Calculated properties

r2SCAN meta-GGA run on BaGa2O4 (Cmc21) finished: average Ba Bader charge = 1.64 e, average Ga Bader charge = 1.91 e, average O Bader charge = -1.36 e
r2SCAN meta-GGA run on MgIrGe (Pnma) finished: net magnetic moment μ = 0.00 μ_B/atom
HSE06 hybrid DFT run on Sr3Sn2VO9 (C2/m) finished: theoretical electronic band gap = 3.00 eV
r2SCAN+rVV10 run on Se12 Te17 (P1, triclinic) finished: average Te Bader charge = 0.23 e, average Se Bader charge = -0.32 e
HSE06+SOC run on RbSb2 (C2/m) finished: thermopower S (undoped, best-conducting direction, 600 K) = -621 uV/K, thermopower S (undoped, best-conducting direction, 900 K) = -454 uV/K, zero-doping Seebeck coefficient at 600 K in the second most conductive principal direction = 129 uV/K, zero-doping Seebeck coefficient at 900 K in the second most conductive principal direction = 129 uV/K, zero-doping Seebeck coefficient at 600 K in the third most conductive principal direction = 41 uV/K, zero-doping Seebeck coefficient at 900 K in the third most conductive principal direction = 26 uV/K
r2SCAN meta-GGA run on Al1 Fe3 Mg1 O9 Zr1 (P3c1, trigonal) finished: energy gain of the lowest magnetic state found (collinear or noncollinear) over the trial's own order = 15.8 meV per magnetic atom, energy lowering due to spin noncollinearity with the structure frozen = 25.3 meV per magnetic atom, spin-spin angle θij of the nearest noncollinear pair = 120 °, energy gain of noncollinear order over the lowest collinear state = 15.8 meV per magnetic atom, stabilisation energy of non-coplanar magnetic order with respect to the lowest-energy planar or collinear order = 0.0 meV per magnetic atom, ΔE = E(FM) − E(lowest order, noncollinear included) = 349 meV per magnetic atom
r2SCAN meta-GGA run on Cu2 Gd1 La3 O8 (P4mm, tetragonal) finished: ΔE to next VB (same spin) = 0.08 eV
r2SCAN meta-GGA run on Cr2 Gd1 O6 Sb1 (Pc, monoclinic), (010)-oriented surface finished: surface ionization potential = 5.22 eV
r2SCAN meta-GGA run on Gd2 Ir2 La1 Mg3 Pt1 (Amm2, orthorhombic) finished: Gd 4f orbital occupancy per atom = 7.1, occupied Gd 4f band centre relative to EF = -5.26 eV, Ir 5d orbital occupancy per atom = 8.3, occupied Ir 5d band centre relative to EF = -2.41 eV, Pt 5d orbital occupancy per atom = 9.3, occupied Pt 5d band centre relative to EF = -3.53 eV
r2SCAN meta-GGA run on Ag1 O2 Tl1 (R-3m, rhombohedral), (10-11)-oriented surface, top layer a half-occupied layer of Tl, then O finished: vertical relaxation of surface thallium (negative towards the centre of the slab) = -0.75 Å
r2SCAN+D4 run on 1T-PtSe2 (P-3m1) finished: interlayer slip barrier per unit area = 3.18 meV Å⁻²
r2SCAN meta-GGA run on Ba1 Ca1 Cu1 F7 (P21/c, monoclinic) finished: energy above the convex hull = 16 meV per atom, crystal binding energy relative to isolated atoms = 4.64 eV/atom, crystal density = 4.45 g/cm³
r2SCAN+rVV10 run on hexagonal Ti2InN(0001)/B1 MgO(100) stack (remark: this method failed a lab check: work of separation) finished: ideal work of separation (W_sep) = 0.864 J/m²
HSE06 hybrid DFT run on SrHfP2O8 (P-3m1) finished: formation enthalpy = -3.04 eV/atom
r2SCAN meta-GGA run on Ag2 As1 S3 (Imm2, orthorhombic) finished: theoretical electronic band gap = 0.00 eV
r2SCAN meta-GGA run on YBiIrO6 (P-31c) finished: energy above the convex hull = 85 meV per atom, crystal binding energy relative to isolated atoms = 5.10 eV/atom, crystal density = 7.78 g/cm³, formation energy with SOC = -1.660 eV/atom
r2SCAN+rVV10 shifted to the HSE06 gap run on Y3Ag3ZrTe8 (R-3m) finished: theoretical absorption threshold measured from the band-gap energy = 0.39 eV, direct-transition absorption onset at α = 10 × 10⁴ cm⁻¹ = 1.95 eV, α_dir(589 nm) = 25 per μm, photovoltaic efficiency limit of a 0.5 μm film from direct optical transitions = 21.8 %
r2SCAN+rVV10 and r2SCAN run on Ge1 S2 Sn1 (Pmn21, orthorhombic) (remark: signs depend on the cell's orientation) finished: piezoelectric tensor component e15 = 0.61 C/m2, piezoelectric tensor component e24 = -0.11 C/m2, piezoelectric tensor component e31 = 0.30 C/m2, piezoelectric tensor component e32 = -0.08 C/m2, piezoelectric tensor component e33 = 0.59 C/m2
r2SCAN+rVV10 run on rhombohedral Ni3C(01-12)/triclinic HfZrO4(101) [baddeleyite (-101)] stack finished: smallest cross-interface atomic separation = 1.87 Å, interface dipole barrier = 0.65 eV
r2SCAN+rVV10 with HSE06 band edges run on Cd2SnSiAs4 (I-4), Co on Sn's site finished: (1+/0) level relative to the valence band maximum = 0.09 eV, donor ionization energy (1+/0) = 0.82 eV, acceptor ionization energy (0/1−) = 0.35 eV, (0/1−) level's depth below the conduction band minimum = 0.56 eV, (1−/2−) level relative to the valence band maximum = 0.68 eV, (1−/2−) level's depth below the conduction band minimum = 0.23 eV
r2SCAN meta-GGA run on ZnAl2Se2S2 (C2), (100) surface, ending in Se (out of SeS) over S (out of SeS) and ZnAl2 finished: E_surf = 0.60 J/m²
r2SCAN+rVV10 run on As2Se3 (C2/m), Nb substituting for As (3-fold site), 1 in 12 (remark: doubtful) finished: substitutional energy = -0.75 eV
DD-r2SCANH with spin-orbit coupling run on orthorhombic Y2W3O12 (Pbcn) finished: theoretical electronic band gap = 8.40 eV
r2SCAN+SOC run on Y3MgAlS7 (P63), electrons finished: S (900 K, doping 1e+18 cm⁻³) = -745 uV/K, S (900 K, doping 1e+19 cm⁻³) = -547 uV/K, S (900 K, doping 1e+20 cm⁻³) = -349 uV/K, S (900 K, doping 1e+21 cm⁻³) = -152 uV/K
r2SCAN+rVV10 run on monoclinic Al2O3(100)/face-centered cubic Rh(110) stack (remark: an idealized interface; this method failed its lab check) finished: frozen-ion inverse interfacial capacitance = 0.2 m²/F, additional equivalent oxide thickness (EOT) with clamped ions = 0.1 Å
r2SCAN with HSE06 band edges run on ZrPt3/AlN(000-1) interface (remark: this method failed its lab check) finished: Schottky barrier to the conduction band = 2.34 eV, Schottky barrier to the valence band = 3.27 eV
DFT (PBEsol) run on MgPtBe2 (Cmcm) finished: crystal density = 7.13 g/cm³, energy above the lowest-energy combination of other phases = 195 meV per atom, DOS at the Fermi level = 0.24 per eV per atom
DFT (PBEsol) run on CdHg4SSe4 (Imm2), neutral S interstitial, 30-atom cell, from the pure elements finished: formation energy = 1.15 eV
r2SCAN meta-GGA run on powellite (calcium molybdate), point defect K_Ca, 1/4 substitution finished: lattice parameter a = 5.299 Å, c = 11.55 Å, average distance from the dopant site to its 8 nearest neighbors = 2.624 Å, per-atom volume change ΔV/V0 = 4.364 %
r2SCAN meta-GGA run on glassy Fe63Ni23Hf14 (remark: a learned potential made the glass) finished: harmonic phonon specific heat at 100 K = 0.200 J/g·K, harmonic phonon specific heat at 150 K = 0.260 J/g·K, harmonic phonon specific heat at 200 K = 0.290 J/g·K, harmonic phonon specific heat at 250 K = 0.306 J/g·K, harmonic phonon specific heat at room temperature = 0.315 J/g·K, harmonic phonon specific heat at 400 K = 0.325 J/g·K
DFT (PBEsol) run on Ag2GeTe2Se (Cmc21) finished: V/N = 28.4 Å^3/atom
r2SCAN meta-GGA run on Ag1 Ba3 Pt1 (Cmmm, orthorhombic) finished: unscreened free-carrier plasma energy ħω_p = 1.65 eV, minimum unscreened plasma energy over polarizations = 1.52 eV, lowest plasmon energy ħω_pl = 2.75 eV, extent of the optically clear region above the plasmon energy = 0.00 eV, plasmonic quality factor −ε1/ε2 at 633 nm = 0.52, absorptance averaged over the solar spectrum in the opaque limit = 50 %